| compound | space group | system | functional | mean relative phonon linewidth at 300 K (BTE, r2SCAN, one element's mass changed) [%] | off-diagonal share of the phonon thermal conductivity at 300 K from r2SCAN Boltzmann transport with one atomic species assigned a different mass [%] | 4-phonon to total scattering rate ratio τ_4ph⁻¹/τ_tot⁻¹ for heat-carrying modes with one element's mass rescaled (phonon BTE, r2SCAN, 300 K) [%] | κ-weighted median phonon MFP at 300 K with mass substitution on one element (Boltzmann transport, r2SCAN meta-GGA) [nm] |
|---|---|---|---|---|---|---|---|
| FeCaO4 | No. 88 | temperature: 300, mass of: Ca, mass: 87.6 | Boltzmann equation in r²SCAN, with Ca's mass set to 87.6 | 2.75 | 11.73 | 10.1 | 7.6 |